Calculated properties

K2SeO4 (space group Fddd) by r²SCAN => electron density of states mass 0.58 m_e, effective density of conduction states at 300 K 1.1e+19 per cm³, distance to the next conduction band 1.34 eV, hole mass 9.8 m_e, hole density of states mass 14 m_e, effective density of valence states at 300 K 1.3e+21 per cm³
AlIn₂As₃ (space group I4̄m2, no. 119), As_In center, in the growth that favours it most by r2SCAN+rVV10 with HSE06 band edges => formation energy with Fermi level in mid gap 1.24 eV